First-principles data

| Crystal | Symmetry | Theory | Unit cell volume [Å³] | Number of formula units Z |
|---|---|---|---|---|
| monoclinic MoW2VSe5Te3 | Pm | rev-vdW-DF2 | 268.7 | 1 |